AsBaLi [#194] was studied in r2SCAN+rVV10, where its unit-cell volume (Z = 2) equals 161.8 Å³. Within r2SCAN, O5PbTi2 [#55] is found to have a unit-cell volume of 407.4 Å³, a number of atoms in the cell of 32 and a volume per atom of 12.73 Å³. B5CK [#123] was studied in r2SCAN, where its unit-cell volume (14 atoms) equals 140.0 Å³ and its volume per atom equals 10.00 Å³. Co2HfSi2 [#139] was studied in MACE-MPA-0 (machine-learned potential), where its unit-cell volume equals 134.9 Å³ and its number of formula units Z equals 2. Within PBE, C4HfMoTi2 [#10] is found to have a unit-cell volume of 86.35 Å³ and a number of atoms in the cell of 8. NSc2 [#141] was studied in PBEsol, where its unit-cell volume (Z = 4) equals 186.3 Å³. Within PBE, AsLaNi [#187] is found to have a unit-cell volume of 62.34 Å³ and a number of atoms in the cell of 3. FeNi [Pm-3m] was studied in WC, where its unit-cell volume (Z = 1) equals 22.37 Å³. Rh2S3Sn3 [#148] was studied in r2SCAN, where its unit-cell volume (hexagonal axes) equals 2003 Å³ and its number of atoms in the cell equals 96. S2Se2SnTa [#156] was studied in PBE+D3(BJ), where its unit-cell volume (6 atoms) equals 128.9 Å³. BiK3Nb2O9 [#164] was studied in MACE-MPA-0 (machine-learned potential), where its unit-cell volume equals 210.8 Å³ and its number of formula units Z equals 1. B4N3P [#156] was studied in PET-MAD-S 1.6 (machine-learned potential), where its unit-cell volume (8 atoms) equals 57.07 Å³. Within BEEF-vdW, Cd2LaPt [#63] is found to have a unit-cell volume of 391.1 Å³, a number of formula units Z of 4 and a volume per atom of 24.44 Å³. As4Cd5P2Rb2Zn3 [#42] was studied in r2SCAN, where its unit-cell volume equals 1589 Å³ and its number of formula units Z equals 4. FeO8PuSc2 [#65] was studied in r2SCAN+U, where its unit-cell volume (Z = 2) equals 290.6 Å³. Co2Ga2Sr [#70] was studied in r2SCAN, where its unit-cell volume equals 749.2 Å³ and its number of formula units Z equals 8. Within PET-MAD-S 1.6 (machine-learned potential), yttrium(III) oxide [#167] is found to have a unit-cell volume (hexagonal axes) of 437.5 Å³ and a number of formula units Z of 6. NaLiSiO3 [P21] was studied in r2SCAN, where its unit-cell volume (12 atoms) equals 133.3 Å³ and its volume per atom equals 11.11 Å³. Within LDA, CaMg2S3 [C2/m] is found to have a unit-cell volume (12 atoms) of 221.0 Å³ and a volume per atom of 18.42 Å³. In3LaO6 [#63] was studied in r2SCAN, where its unit-cell volume (80 atoms) equals 1105 Å³ and its volume per atom equals 13.81 Å³. LaAlPAs [R3m] was studied in rev-vdW-DF2, where its unit-cell volume (hexagonal axes) equals 706.6 Å³ and its number of formula units Z equals 6. AgCuO4Pb [#74] was studied in r2SCAN, where its unit-cell volume equals 375.5 Å³ and its number of formula units Z equals 4. chromium tetraphosphide [#15] was studied in r2SCAN, where its unit-cell volume (Z = 4) equals 310.8 Å³ and its volume per atom equals 15.54 Å³. GaIn3Te4 [#121] was studied in PBEsol, where its unit-cell volume equals 473.2 Å³, its number of formula units Z equals 2 and its volume per atom equals 29.57 Å³. In2AlP3 [Imm2] was studied in PET-OMAD-S (machine-learned potential), where its unit-cell volume (12 atoms) equals 283.1 Å³ and its volume per atom equals 23.59 Å³. Within r2SCAN, Ba2ZrPbO6 [Fm-3m] is found to have a unit-cell volume of 610.4 Å³ and a number of formula units Z of 4. Within r2SCAN, Al4Ni2Se [#166] is found to have a unit-cell volume (hexagonal axes) of 697.6 Å³ and a number of atoms in the cell of 42. Ta4W3 [#139] was studied in MS-PBEl, where its unit-cell volume (Z = 2) equals 234.5 Å³. Within MS-PBEl, Li2ZnGeS2Se2 [C2] is found to have a unit-cell volume (16 atoms) of 349.1 Å³ and a volume per atom of 21.82 Å³. Within r2SCAN, Li3MgNi4O8 [#2] is found to have a unit-cell volume (Z = 1) of 136.3 Å³. Within r2SCAN, monoclinic Cu2S3Si is found to have a unit-cell volume (Z = 4) of 418.1 Å³. Within PBEsol, InPt2SbTi2 [#122] is found to have a unit-cell volume (24 atoms) of 466.7 Å³.